DFT results

Calculations on ZnMg2Sb2 (P3m1, No. 156) with DFT-r2SCAN yield an energy above hull of 19 meV/atom, a cohesive energy of 2.34 eV/atom, a density of 4.81 g/cm³ and a formation energy with spin-orbit coupling of -0.345 eV/atom.

Calculations on SbAs3Se6 (P2_1/m, No. 11) with r2SCAN+rVV10 yield an energy above hull of 27 meV/atom, a cohesive energy of 2.97 eV/atom, a density of 5.31 g/cm³ and a formation energy with spin-orbit coupling of -0.145 eV/atom.

With r2SCAN+U, we obtain for AlMoO9P2 (P4/ncc, No. 130) an energy above hull of 0.0 meV/atom and a density of 3.23 g/cm³.

Calculations on C5H3NI2 (Fmm2, No. 42) with r2SCAN+rVV10 yield an energy above hull of 356 meV/atom, a cohesive energy of 4.70 eV/atom, a density of 3.16 g/cm³ and a formation energy with spin-orbit coupling of 0.149 eV/atom.

Calculations on CeLaH2Br4 (P-6m2, No. 187) with r2SCAN+rVV10 yield an energy above hull of 1 meV/atom, a cohesive energy of 4.18 eV/atom and a density of 4.99 g/cm³.

Calculations on YNaGeCl6 (P-31c, No. 163) with r2SCAN+rVV10 yield an energy above hull of 25 meV/atom, a cohesive energy of 3.91 eV/atom and a density of 2.78 g/cm³.

With DFT-r2SCAN, we obtain for ZrNpCaO6 (P-31c, No. 163) an energy above hull of 85 meV/atom, a cohesive energy of 6.57 eV/atom, a density of 5.92 g/cm³ and a formation energy with spin-orbit coupling of -3.364 eV/atom.

Calculations on Ba2GeO2Te2 (P21/m) with r2SCAN+rVV10 yield an energy above hull of 82 meV/atom, a cohesive energy of 4.72 eV/atom, a density of 5.80 g/cm³ and a formation energy with spin-orbit coupling of -1.970 eV/atom.

Calculations on CaSn5Se6 (C2/m) with r2SCAN+rVV10 yield an energy above hull of 54 meV/atom, a cohesive energy of 3.71 eV/atom, a density of 5.69 g/cm³ and a formation energy with spin-orbit coupling of -0.724 eV/atom.

With r2SCAN+U, we obtain for Ti3UBa4O12 (I4/mmm, No. 139) an energy above hull of 30 meV/atom and a density of 6.70 g/cm³.

Calculations on PaBa2KO5 (Immm, No. 71) with DFT-r2SCAN yield an energy above hull of 40 meV/atom, a cohesive energy of 5.96 eV/atom, a density of 5.74 g/cm³ and a formation energy with spin-orbit coupling of -3.135 eV/atom.

With r2SCAN+U, we obtain for Hg3CuRb4F12 (I4/mmm, No. 139) an energy above hull of 17 meV/atom, a density of 5.81 g/cm³ and a formation energy with spin-orbit coupling of -2.216 eV/atom.